| Compound | Symmetry | Theory | Result | observed |
|---|---|---|---|---|
| Zr2NbAl | No. 123 | r2SCAN | energy above hull 80 meV/atom; cohesive energy 5.57 eV/atom; states at Fermi level 1.07 per eV per atom; unenhanced Sommerfeld coefficient 10.12 mJ/(mol K²); density 6.29 g/cm³ | - |
| MgAu5Ga | No. 123 | r2SCAN | energy above hull 61 meV/atom; cohesive energy 3.34 eV/atom; states at Fermi level 0.32 per eV per atom; unenhanced Sommerfeld coefficient 5.32 mJ/(mol K²); density 14.19 g/cm³; formation energy with spin-orbit coupling -0.248 eV/atom | - |
| ScRuRhGa | F-43m | r2SCAN | energy above hull 25 meV/atom; cohesive energy 5.41 eV/atom; states at Fermi level 0.61 per eV per atom; unenhanced Sommerfeld coefficient 5.80 mJ/(mol K²); density 8.94 g/cm³ | - |
| Ca5Zn2Ga | No. 140 | r2SCAN | energy above hull 1 meV/atom; cohesive energy 2.31 eV/atom; states at Fermi level 0.59 per eV per atom; unenhanced Sommerfeld coefficient 11.12 mJ/(mol K²); density 2.86 g/cm³ | - |
| LaGaBi2 | No. 11 | r2SCAN+rVV10 | energy above hull 135 meV/atom; cohesive energy 3.65 eV/atom; states at Fermi level 0.44 per eV per atom; unenhanced Sommerfeld coefficient 4.12 mJ/(mol K²); density 9.14 g/cm³; formation energy with spin-orbit coupling -0.548 eV/atom | - |
| La3CuGa3 | No. 12 | r2SCAN | energy above hull 22 meV/atom; cohesive energy 4.05 eV/atom; states at Fermi level 0.55 per eV per atom; unenhanced Sommerfeld coefficient 9.10 mJ/(mol K²); density 6.46 g/cm³ | - |
| Sc3MnFe8 | No. 160 | r2SCAN | energy above hull 37 meV/atom; cohesive energy 4.47 eV/atom; states at Fermi level 1.04 per eV per atom; unenhanced Sommerfeld coefficient 29.4 mJ/(mol K²); density 6.18 g/cm³ | - |
| Mn3Cr5O16 | No. 8 | r2SCAN+U | energy above hull 102 meV/atom; states at Fermi level 0.27 per eV per atom; unenhanced Sommerfeld coefficient 15.4 mJ/(mol K²); density 4.59 g/cm³ | - |
| Sr4InSi3 | Pmm2 | r2SCAN | energy above hull 20 meV/atom; cohesive energy 3.48 eV/atom; states at Fermi level 0.22 per eV per atom; unenhanced Sommerfeld coefficient 4.16 mJ/(mol K²); density 3.81 g/cm³ | - |
| Pt5GeAs | No. 123 | r2SCAN | energy above hull 128 meV/atom; cohesive energy 5.21 eV/atom; states at Fermi level 0.59 per eV per atom; unenhanced Sommerfeld coefficient 9.73 mJ/(mol K²); density 16.67 g/cm³; formation energy with spin-orbit coupling -0.145 eV/atom | - |
| Y2IrSi | No. 11 | r2SCAN | energy above hull 59 meV/atom; cohesive energy 5.93 eV/atom; states at Fermi level 0.61 per eV per atom; unenhanced Sommerfeld coefficient 5.72 mJ/(mol K²); density 7.47 g/cm³; formation energy with spin-orbit coupling -0.915 eV/atom | - |
| YHf4Ir5 | No. 123 | r2SCAN | energy above hull 51 meV/atom; cohesive energy 7.48 eV/atom; states at Fermi level 0.61 per eV per atom; unenhanced Sommerfeld coefficient 14.3 mJ/(mol K²); density 16.19 g/cm³; formation energy with spin-orbit coupling -0.959 eV/atom | - |
| Zr2Al | Cmcm | r2SCAN | energy above hull 63 meV/atom; cohesive energy 5.33 eV/atom; states at Fermi level 0.82 per eV per atom; unenhanced Sommerfeld coefficient 5.79 mJ/(mol K²); density 5.61 g/cm³ | Zr2Al (phase not stated): density 5.654 g/cm³ (X-ray density) |
| Sr3Ga9Al2 | No. 71 | r2SCAN | energy above hull 100 meV/atom; cohesive energy 3.10 eV/atom; states at Fermi level 0.35 per eV per atom; unenhanced Sommerfeld coefficient 11.5 mJ/(mol K²); density 5.33 g/cm³ | - |
| V11Ir | No. 71 | r2SCAN | energy above hull 0.0 meV/atom; cohesive energy 5.09 eV/atom; states at Fermi level 1.16 per eV per atom; unenhanced Sommerfeld coefficient 32.6 mJ/(mol K²); density 7.88 g/cm³; formation energy with spin-orbit coupling -0.212 eV/atom | - |
| BaAgSn2Se6 | No. 15 | r2SCAN+rVV10 | energy above hull 100 meV/atom; cohesive energy 3.55 eV/atom; states at Fermi level 0.30 per eV per atom; unenhanced Sommerfeld coefficient 7.0 mJ/(mol K²); density 5.43 g/cm³; formation energy with spin-orbit coupling -0.698 eV/atom | - |